Simulation summary

Compound	Symmetry	Case	Theory	Remark	Result
defect chalcopyrite CdGa₂Te₄	-	negative charge carriers (e⁻)	r2SCAN + spin-orbit coupling	-	Seebeck coefficient at 600 K (doping 1e+18 per cm³) -587 μV/K; Seebeck coefficient at 600 K (doping 1e+19 per cm³) -391 μV/K; Seebeck coefficient at 600 K (doping 1e+20 per cm³) -212 μV/K; Seebeck coefficient at 600 K (doping 1e+21 per cm³) -89 μV/K
HfNi₄Sb₄Zr₂	I-42m	negative charge carriers (e⁻)	r2SCAN + spin-orbit coupling	The undoped crystal's own electrons and holes change the coefficient by 10 μV/K or more up to 10¹⁸ per cm³ at 600 K and up to 10¹⁹ at 900 K, and the second set's often at heavier doping and lower temperature too. Those values hang on the gap, and on giving electrons and holes the same relaxation time. HSE06 gives these bands a gap of 0.82 eV	Seebeck coefficient at 600 K (doping 1e+18 per cm³) -630 μV/K; Seebeck coefficient at 600 K (doping 1e+19 per cm³) -470 μV/K; Seebeck coefficient at 600 K (doping 1e+20 per cm³) -276 μV/K; Seebeck coefficient at 600 K (doping 1e+21 per cm³) -107 μV/K
BaGe₆N₈	Imm2	valence-band holes	HSE06 + spin-orbit coupling	-	Seebeck coefficient at 600 K (doping 1e+18 per cm³) 747 μV/K; Seebeck coefficient at 600 K (doping 1e+19 per cm³) 549 μV/K; Seebeck coefficient at 600 K (doping 1e+20 per cm³) 352 μV/K; Seebeck coefficient at 600 K (doping 1e+21 per cm³) 163 μV/K
As₂CaF₁₂	P-4m2	negative charge carriers (e⁻)	HSE06 + spin-orbit coupling	-	Seebeck coefficient at 600 K (doping 1e+18 per cm³) -552 μV/K; Seebeck coefficient at 600 K (doping 1e+19 per cm³) -356 μV/K; Seebeck coefficient at 600 K (doping 1e+20 per cm³) -171 μV/K; Seebeck coefficient at 600 K (doping 1e+21 per cm³) -46 μV/K
IrLiSn₄	I4/mcm	negative charge carriers (e⁻)	HSE06 + spin-orbit coupling	-	Seebeck coefficient at 600 K (doping 1e+18 per cm³) -20 μV/K; Seebeck coefficient at 600 K (doping 1e+19 per cm³) -20 μV/K; Seebeck coefficient at 600 K (doping 1e+20 per cm³) -24 μV/K; Seebeck coefficient at 600 K (doping 1e+21 per cm³) -34 μV/K
N₃Sc₂Y	P-3m1	valence-band holes	r2SCAN + spin-orbit coupling	The undoped crystal's own electrons and holes change the coefficient by 10 μV/K or more up to 10¹⁹ per cm³ at 600 K and up to 10²⁰ at 900 K, and the second set's often at heavier doping and lower temperature too. Those values, of which some even have their sign reversed, hang on the gap, and on giving electrons and holes the same relaxation time. r2SCAN usually makes a gap too narrow. HSE06 gives these bands a gap of 0.90 eV	Seebeck coefficient at 600 K (doping 1e+18 per cm³) -19 μV/K; Seebeck coefficient at 600 K (doping 1e+19 per cm³) 348 μV/K; Seebeck coefficient at 600 K (doping 1e+20 per cm³) 210 μV/K; Seebeck coefficient at 600 K (doping 1e+21 per cm³) 74 μV/K
CaPdTe	P63/mmc	electrons	r2SCAN + spin-orbit coupling	The undoped crystal's own electrons and holes change the coefficient by 10 μV/K or more up to 10¹⁸ per cm³ at 300 K, up to 10¹⁹ at 600 K and up to 10²⁰ at 900 K, and the second set's often at heavier doping and lower temperature too. Those values, of which some even have their sign reversed, hang on the gap, and on giving electrons and holes the same relaxation time. r2SCAN usually makes a gap too narrow. HSE06 gives these bands a gap of 0.14 eV	Seebeck coefficient at 600 K (doping 1e+18 per cm³) 16 μV/K; Seebeck coefficient at 600 K (doping 1e+19 per cm³) -94 μV/K; Seebeck coefficient at 600 K (doping 1e+20 per cm³) -216 μV/K; Seebeck coefficient at 600 K (doping 1e+21 per cm³) -168 μV/K
As₂O₈Sr₃	R-3m	negative charge carriers (e⁻)	r2SCAN + spin-orbit coupling	-	Seebeck coefficient at 600 K (doping 1e+18 per cm³) -474 μV/K; Seebeck coefficient at 600 K (doping 1e+19 per cm³) -279 μV/K; Seebeck coefficient at 600 K (doping 1e+20 per cm³) -111 μV/K
Ag₂F₈Zn₃	C2/m	valence-band holes	HSE06 + spin-orbit coupling	The holes are so heavy that they may hop rather than move in bands, which the calculation assumes	Seebeck coefficient at 600 K (doping 1e+18 per cm³) 825 μV/K; Seebeck coefficient at 600 K (doping 1e+19 per cm³) 627 μV/K; Seebeck coefficient at 600 K (doping 1e+20 per cm³) 428 μV/K; Seebeck coefficient at 600 K (doping 1e+21 per cm³) 229 μV/K
HNaS	P2₁/m	negative charge carriers (e⁻)	r2SCAN + spin-orbit coupling	-	Seebeck coefficient at 600 K (doping 1e+18 per cm³) -489 μV/K; Seebeck coefficient at 600 K (doping 1e+19 per cm³) -297 μV/K; Seebeck coefficient at 600 K (doping 1e+20 per cm³) -148 μV/K; Seebeck coefficient at 600 K (doping 1e+21 per cm³) -53 μV/K
Y3BiO6	Cmc21	holes	HSE06 + spin-orbit coupling	-	Seebeck coefficient at 600 K (doping 1e+18 per cm³) 640 μV/K; Seebeck coefficient at 600 K (doping 1e+19 per cm³) 442 μV/K; Seebeck coefficient at 600 K (doping 1e+20 per cm³) 250 μV/K; Seebeck coefficient at 600 K (doping 1e+21 per cm³) 95 μV/K
Cu₂HgO₄	I4₁/a	negative charge carriers (e⁻)	HSE06 + spin-orbit coupling	-	Seebeck coefficient at 600 K (doping 1e+18 per cm³) -663 μV/K; Seebeck coefficient at 600 K (doping 1e+19 per cm³) -464 μV/K; Seebeck coefficient at 600 K (doping 1e+20 per cm³) -268 μV/K; Seebeck coefficient at 600 K (doping 1e+21 per cm³) -91 μV/K
pyrite-type As₂Si	-	valence-band holes	HSE06 + spin-orbit coupling	-	Seebeck coefficient at 600 K (doping 1e+18 per cm³) 11 μV/K; Seebeck coefficient at 600 K (doping 1e+19 per cm³) 11 μV/K; Seebeck coefficient at 600 K (doping 1e+20 per cm³) 11 μV/K; Seebeck coefficient at 600 K (doping 1e+21 per cm³) 8 μV/K
AlBr₄Cs	Pnma	valence-band holes	r2SCAN + spin-orbit coupling	-	Seebeck coefficient at 600 K (doping 1e+18 per cm³) 740 μV/K; Seebeck coefficient at 600 K (doping 1e+19 per cm³) 542 μV/K; Seebeck coefficient at 600 K (doping 1e+20 per cm³) 344 μV/K; Seebeck coefficient at 600 K (doping 1e+21 per cm³) 153 μV/K
CuScSe₄Zr	Imma	valence-band holes	HSE06 + spin-orbit coupling	-	Seebeck coefficient at 600 K (doping 1e+18 per cm³) 156 μV/K; Seebeck coefficient at 600 K (doping 1e+19 per cm³) 323 μV/K; Seebeck coefficient at 600 K (doping 1e+20 per cm³) 163 μV/K; Seebeck coefficient at 600 K (doping 1e+21 per cm³) 62 μV/K
CuHfS₄Sc	Imma	valence-band holes	HSE06 + spin-orbit coupling	-	Seebeck coefficient at 600 K (doping 1e+18 per cm³) 618 μV/K; Seebeck coefficient at 600 K (doping 1e+19 per cm³) 422 μV/K; Seebeck coefficient at 600 K (doping 1e+20 per cm³) 237 μV/K; Seebeck coefficient at 600 K (doping 1e+21 per cm³) 88 μV/K
tetragonal NbO₄Y	-	negative charge carriers (e⁻)	r2SCAN + spin-orbit coupling	-	Seebeck coefficient at 600 K (doping 1e+18 per cm³) -798 μV/K; Seebeck coefficient at 600 K (doping 1e+19 per cm³) -600 μV/K; Seebeck coefficient at 600 K (doping 1e+20 per cm³) -402 μV/K; Seebeck coefficient at 600 K (doping 1e+21 per cm³) -205 μV/K
BiHO₆Se₂	Cc	negative charge carriers (e⁻)	r2SCAN + spin-orbit coupling	-	Seebeck coefficient at 600 K (doping 1e+18 per cm³) -684 μV/K; Seebeck coefficient at 600 K (doping 1e+19 per cm³) -485 μV/K; Seebeck coefficient at 600 K (doping 1e+20 per cm³) -287 μV/K; Seebeck coefficient at 600 K (doping 1e+21 per cm³) -93 μV/K
BeSe₄Zn₃	I-42m	negative charge carriers (e⁻)	HSE06 + spin-orbit coupling	-	Seebeck coefficient at 600 K (doping 1e+18 per cm³) -352 μV/K; Seebeck coefficient at 600 K (doping 1e+19 per cm³) -169 μV/K; Seebeck coefficient at 600 K (doping 1e+20 per cm³) -51 μV/K
La5GaSe8	I-4	holes	HSE06 + spin-orbit coupling	-	Seebeck coefficient at 600 K (doping 1e+18 per cm³) 626 μV/K; Seebeck coefficient at 600 K (doping 1e+19 per cm³) 428 μV/K; Seebeck coefficient at 600 K (doping 1e+20 per cm³) 234 μV/K; Seebeck coefficient at 600 K (doping 1e+21 per cm³) 65 μV/K
AsF₆Tl	R-3	negative charge carriers (e⁻)	HSE06 + spin-orbit coupling	-	Seebeck coefficient at 600 K (doping 1e+18 per cm³) -662 μV/K; Seebeck coefficient at 600 K (doping 1e+19 per cm³) -464 μV/K; Seebeck coefficient at 600 K (doping 1e+20 per cm³) -270 μV/K; Seebeck coefficient at 600 K (doping 1e+21 per cm³) -105 μV/K
BaInTaO5	C2/c	holes	HSE06 + spin-orbit coupling	-	Seebeck coefficient at 600 K (doping 1e+18 per cm³) 752 μV/K; Seebeck coefficient at 600 K (doping 1e+19 per cm³) 554 μV/K; Seebeck coefficient at 600 K (doping 1e+20 per cm³) 356 μV/K; Seebeck coefficient at 600 K (doping 1e+21 per cm³) 158 μV/K
rock-salt OZn	Fm-3m	valence-band holes	HSE06 + spin-orbit coupling	-	Seebeck coefficient at 600 K (doping 1e+18 per cm³) 865 μV/K; Seebeck coefficient at 600 K (doping 1e+19 per cm³) 667 μV/K; Seebeck coefficient at 600 K (doping 1e+20 per cm³) 469 μV/K; Seebeck coefficient at 600 K (doping 1e+21 per cm³) 272 μV/K
Ba₃C₃IrN₃	P6₃/m	negative charge carriers (e⁻)	r2SCAN + spin-orbit coupling	The undoped crystal's own electrons and holes change the coefficient by 10 μV/K or more up to 10¹⁸ per cm³ at 600 K and up to 10¹⁹ at 900 K, and the second set's often at heavier doping and lower temperature too. Those values hang on the gap, and on giving electrons and holes the same relaxation time. r2SCAN usually makes a gap too narrow. HSE06 gives these bands a gap of 1.15 eV	Seebeck coefficient at 600 K (doping 1e+18 per cm³) -518 μV/K; Seebeck coefficient at 600 K (doping 1e+19 per cm³) -345 μV/K; Seebeck coefficient at 600 K (doping 1e+20 per cm³) -163 μV/K
wolframite-type MgMoO₄	-	negative charge carriers (e⁻)	r2SCAN + spin-orbit coupling	-	Seebeck coefficient at 600 K (doping 1e+18 per cm³) -706 μV/K; Seebeck coefficient at 600 K (doping 1e+19 per cm³) -508 μV/K; Seebeck coefficient at 600 K (doping 1e+20 per cm³) -313 μV/K; Seebeck coefficient at 600 K (doping 1e+21 per cm³) -145 μV/K
Y2SiO5	Pnma	electrons	r2SCAN + spin-orbit coupling	-	Seebeck coefficient at 600 K (doping 1e+18 per cm³) -688 μV/K; Seebeck coefficient at 600 K (doping 1e+19 per cm³) -492 μV/K; Seebeck coefficient at 600 K (doping 1e+20 per cm³) -307 μV/K; Seebeck coefficient at 600 K (doping 1e+21 per cm³) -157 μV/K
double perovskite Ba₂MgO₆W	Fm-3m	negative charge carriers (e⁻)	HSE06 + spin-orbit coupling	-	Seebeck coefficient at 600 K (doping 1e+18 per cm³) -728 μV/K; Seebeck coefficient at 600 K (doping 1e+19 per cm³) -530 μV/K; Seebeck coefficient at 600 K (doping 1e+20 per cm³) -333 μV/K; Seebeck coefficient at 600 K (doping 1e+21 per cm³) -152 μV/K
Cu₂HgS₂Se₂Sn	Fmm2	negative charge carriers (e⁻)	r2SCAN + spin-orbit coupling	The undoped crystal's own electrons and holes change the coefficient by 10 μV/K or more up to 10¹⁸ per cm³ at 300 K, up to 10¹⁹ at 600 K and up to 10¹⁹ at 900 K, and the second set's often at heavier doping and lower temperature too. Those values hang on the gap, and on giving electrons and holes the same relaxation time. r2SCAN usually makes a gap too narrow. HSE06 gives these bands a gap of 0.54 eV	Seebeck coefficient at 600 K (doping 1e+18 per cm³) -68 μV/K; Seebeck coefficient at 600 K (doping 1e+19 per cm³) -99 μV/K; Seebeck coefficient at 600 K (doping 1e+20 per cm³) -90 μV/K
Sr4HfO6	R-3c	holes	r2SCAN + spin-orbit coupling	The holes are so heavy that they may hop rather than move in bands, which the calculation assumes	Seebeck coefficient at 600 K (doping 1e+18 per cm³) 819 μV/K; Seebeck coefficient at 600 K (doping 1e+19 per cm³) 621 μV/K; Seebeck coefficient at 600 K (doping 1e+20 per cm³) 423 μV/K; Seebeck coefficient at 600 K (doping 1e+21 per cm³) 230 μV/K
Janus SnSeS	P3m1	holes	HSE06 + spin-orbit coupling	-	Seebeck coefficient at 600 K (doping 1e+18 per cm³) 679 μV/K; Seebeck coefficient at 600 K (doping 1e+19 per cm³) 482 μV/K; Seebeck coefficient at 600 K (doping 1e+20 per cm³) 292 μV/K; Seebeck coefficient at 600 K (doping 1e+21 per cm³) 134 μV/K
BiO₃Sr	R-3c	negative charge carriers (e⁻)	r2SCAN + spin-orbit coupling	The undoped crystal's own electrons and holes change the coefficient by 10 μV/K or more up to 10²¹ per cm³ at 300 K, up to 10²¹ at 600 K and up to 10²¹ at 900 K, and the second set's often at heavier doping and lower temperature too. Those values, of which some even have their sign reversed, hang on the overlap, and on giving electrons and holes the same relaxation time. r2SCAN can close a real gap. HSE06 gives these bands no gap	Seebeck coefficient at 600 K (doping 1e+18 per cm³) 7 μV/K; Seebeck coefficient at 600 K (doping 1e+19 per cm³) 7 μV/K; Seebeck coefficient at 600 K (doping 1e+20 per cm³) 7 μV/K; Seebeck coefficient at 600 K (doping 1e+21 per cm³) 3 μV/K
Ga₃O₁₄Si₂Sr₃Ta	P321	valence-band holes	r2SCAN + spin-orbit coupling	The holes are so heavy that they may hop rather than move in bands, which the calculation assumes	Seebeck coefficient at 600 K (doping 1e+18 per cm³) 798 μV/K; Seebeck coefficient at 600 K (doping 1e+19 per cm³) 600 μV/K; Seebeck coefficient at 600 K (doping 1e+20 per cm³) 402 μV/K; Seebeck coefficient at 600 K (doping 1e+21 per cm³) 202 μV/K